Crystal	Symmetry	Method	Result
ScTeS	Cmcm	r²SCAN+rVV10	V_zz at the Sc nucleus -0.76 ×10²¹ V/m²; electric field gradient asymmetry η at the scandium nucleus 0.20; modulus of the scandium nuclear quadrupole coupling e²Qq/h 4.05 MHz; position of the highest-frequency peak in the scandium NQR spectrum 0.863 MHz; V_zz at the Te nucleus 63.1 ×10²¹ V/m²; electric field gradient asymmetry η at the tellurium nucleus 0.38
Cs2K2OBr2	I4/mmm	r²SCAN+rVV10	V_zz at the Br nucleus -1.29 ×10²¹ V/m²; electric field gradient asymmetry η at the bromine nucleus 0.00; modulus of the bromine nuclear quadrupole coupling e²Qq/h 9.60 MHz; position of the highest-frequency peak in the bromine NQR spectrum 4.80 MHz
Y6AlTe3Se2	C2/m	r²SCAN+rVV10	V_zz at the Al nucleus 1.16 ×10²¹ V/m²; electric field gradient asymmetry η at the aluminum nucleus 0.35; modulus of the aluminum nuclear quadrupole coupling e²Qq/h 4.13 MHz; position of the highest-frequency peak in the aluminum NQR spectrum 1.21 MHz; V_zz at the Se nucleus 0.46 ×10²¹ V/m²; electric field gradient asymmetry η at the selenium nucleus 0.78
CoMnS4	P21/c	r2SCAN meta-GGA	V_zz at the Co nucleus -6.14 ×10²¹ V/m²; electric field gradient asymmetry η at the cobalt nucleus 0.64; modulus of the cobalt nuclear quadrupole coupling e²Qq/h 62.3 MHz; position of the highest-frequency peak in the cobalt NQR spectrum 12.8 MHz; V_zz at the Mn nucleus -1.41 ×10²¹ V/m²; electric field gradient asymmetry η at the manganese nucleus 0.41
ZnGa2S4	P-42m	r2SCAN meta-GGA	V_zz at the Zn nucleus -1.43 ×10²¹ V/m²; electric field gradient asymmetry η at the zinc nucleus 0.00; modulus of the zinc nuclear quadrupole coupling e²Qq/h 4.22 MHz; position of the highest-frequency peak in the zinc NQR spectrum 1.27 MHz; V_zz at the Ga nucleus 0.48 ×10²¹ V/m²; electric field gradient asymmetry η at the gallium nucleus 0.27
Sc2AlSi2	C2/m	r2SCAN meta-GGA	V_zz at the Al nucleus 0.94 ×10²¹ V/m²; electric field gradient asymmetry η at the aluminum nucleus 0.72; modulus of the aluminum nuclear quadrupole coupling e²Qq/h 3.32 MHz; position of the highest-frequency peak in the aluminum NQR spectrum 0.920 MHz
Ba5As2OS	Cmc21	r²SCAN+rVV10	V_zz at the O nucleus 1.88 ×10²¹ V/m²; electric field gradient asymmetry η at the oxygen nucleus 0.44; modulus of the oxygen nuclear quadrupole coupling e²Qq/h 1.16 MHz; position of the highest-frequency peak in the oxygen NQR spectrum 0.337 MHz; V_zz at the S nucleus 0.52 ×10²¹ V/m²; electric field gradient asymmetry η at the sulfur nucleus 0.82
MnPd4Pt	P2/m	r2SCAN meta-GGA	V_zz at the Mn nucleus 2.62 ×10²¹ V/m²; electric field gradient asymmetry η at the manganese nucleus 0.46; modulus of the manganese nuclear quadrupole coupling e²Qq/h 20.9 MHz; position of the highest-frequency peak in the manganese NQR spectrum 6.04 MHz
Ba8FeNb6O24	C2/m	r²SCAN+U	V_zz at the Fe nucleus 18.6 ×10²¹ V/m²; electric field gradient asymmetry η at the iron nucleus 0.21
K4CeY3Te8	R-3m	r²SCAN+rVV10	V_zz at the Y nucleus 0.42 ×10²¹ V/m²; electric field gradient asymmetry η at the yttrium nucleus 0.89
Mg4AuZn	I422	r2SCAN meta-GGA	V_zz at the Mg nucleus 1.29 ×10²¹ V/m²; electric field gradient asymmetry η at the magnesium nucleus 0.87; modulus of the magnesium nuclear quadrupole coupling e²Qq/h 6.23 MHz; position of the highest-frequency peak in the magnesium NQR spectrum 1.68 MHz; V_zz at the Zn nucleus -4.10 ×10²¹ V/m²; electric field gradient asymmetry η at the zinc nucleus 0.00
NaTlIrF6	P-31c	r2SCAN meta-GGA	V_zz at the F nucleus 16.0 ×10²¹ V/m²
La2Au3Ga	Imm2	r2SCAN meta-GGA	V_zz at the Ga nucleus 9.39 ×10²¹ V/m²; electric field gradient asymmetry η at the gallium nucleus 0.37; modulus of the gallium nuclear quadrupole coupling e²Qq/h 38.8 MHz; position of the highest-frequency peak in the gallium NQR spectrum 19.9 MHz
LiBiZnF6	P-31c	r2SCAN meta-GGA	V_zz at the Li nucleus -0.024 ×10²¹ V/m²; electric field gradient asymmetry η at the lithium nucleus 0.00; modulus of the lithium nuclear quadrupole coupling e²Qq/h 0.024 MHz; position of the highest-frequency peak in the lithium NQR spectrum 0.012 MHz; V_zz at the Bi nucleus -5.68 ×10²¹ V/m²; electric field gradient asymmetry η at the bismuth nucleus 0.00
YCu4As2	P42/mnm	r2SCAN meta-GGA	V_zz at the Y nucleus -0.84 ×10²¹ V/m²; electric field gradient asymmetry η at the yttrium nucleus 0.58; V_zz at the Cu nucleus 0.49 ×10²¹ V/m²; electric field gradient asymmetry η at the copper nucleus 0.09; modulus of the copper nuclear quadrupole coupling e²Qq/h 2.61 MHz; position of the highest-frequency peak in the copper NQR spectrum 1.31 MHz
Ce2PuO4Te	P4/mmm	r²SCAN+U	V_zz at the O nucleus -0.75 ×10²¹ V/m²; electric field gradient asymmetry η at the oxygen nucleus 0.09; modulus of the oxygen nuclear quadrupole coupling e²Qq/h 0.462 MHz; position of the highest-frequency peak in the oxygen NQR spectrum 0.138 MHz; V_zz at the Te nucleus 1.27 ×10²¹ V/m²; electric field gradient asymmetry η at the tellurium nucleus 0.03
AgSc(SeO3)2	Pnma	r2SCAN meta-GGA	V_zz at the Ag nucleus 2.29 ×10²¹ V/m²; electric field gradient asymmetry η at the silver nucleus 0.78; V_zz at the Sc nucleus -1.43 ×10²¹ V/m²; electric field gradient asymmetry η at the scandium nucleus 0.02; modulus of the scandium nuclear quadrupole coupling e²Qq/h 7.61 MHz; position of the highest-frequency peak in the scandium NQR spectrum 1.63 MHz
Cs4Rb2Zn2O5	C2/m	r2SCAN meta-GGA	V_zz at the Rb nucleus -4.20 ×10²¹ V/m²; electric field gradient asymmetry η at the rubidium nucleus 0.51; modulus of the rubidium nuclear quadrupole coupling e²Qq/h 13.6 MHz; position of the highest-frequency peak in the rubidium NQR spectrum 7.07 MHz; V_zz at the Zn nucleus 19.9 ×10²¹ V/m²; electric field gradient asymmetry η at the zinc nucleus 0.22
V12PdSn3	Pmmm	r2SCAN meta-GGA	V_zz at the Pd nucleus -0.37 ×10²¹ V/m²; electric field gradient asymmetry η at the palladium nucleus 0.38; modulus of the palladium nuclear quadrupole coupling e²Qq/h 5.91 MHz; position of the highest-frequency peak in the palladium NQR spectrum 1.73 MHz
Fr2CoSe2	Ibam	r²SCAN+rVV10	V_zz at the Se nucleus -8.71 ×10²¹ V/m²; electric field gradient asymmetry η at the selenium nucleus 0.12
BiSnO2F	P21/m	r2SCAN meta-GGA	V_zz at the Bi nucleus -41.9 ×10²¹ V/m²; electric field gradient asymmetry η at the bismuth nucleus 0.26; modulus of the bismuth nuclear quadrupole coupling e²Qq/h 428 MHz; position of the highest-frequency peak in the bismuth NQR spectrum 70.9 MHz; V_zz at the Sn nucleus -23.5 ×10²¹ V/m²; electric field gradient asymmetry η at the tin nucleus 0.04
K2GdIrO6	Fm-3m	r2SCAN meta-GGA	V_zz at the K nucleus 0.00 ×10²¹ V/m²; V_zz at the Gd nucleus 0.00 ×10²¹ V/m²; V_zz at the Ir nucleus 0.00 ×10²¹ V/m²; V_zz at the O nucleus 6.17 ×10²¹ V/m²; electric field gradient asymmetry η at the oxygen nucleus 0.00; modulus of the oxygen nuclear quadrupole coupling e²Qq/h 3.82 MHz
C22H18Cl2N2Pd	P-1	r²SCAN+rVV10	V_zz at the N nucleus -4.20 ×10²¹ V/m²; electric field gradient asymmetry η at the nitrogen nucleus 0.08; modulus of the nitrogen nuclear quadrupole coupling e²Qq/h 2.08 MHz; position of the highest-frequency peak in the nitrogen NQR spectrum 1.60 MHz; V_zz at the Cl nucleus 18.7 ×10²¹ V/m²; electric field gradient asymmetry η at the chlorine nucleus 0.12
La2FeCoSi2	P-4m2	r2SCAN meta-GGA	V_zz at the Co nucleus -4.84 ×10²¹ V/m²; electric field gradient asymmetry η at the cobalt nucleus 0.00; modulus of the cobalt nuclear quadrupole coupling e²Qq/h 49.1 MHz; position of the highest-frequency peak in the cobalt NQR spectrum 10.5 MHz; V_zz at the Si nucleus -0.95 ×10²¹ V/m²; electric field gradient asymmetry η at the silicon nucleus 0.92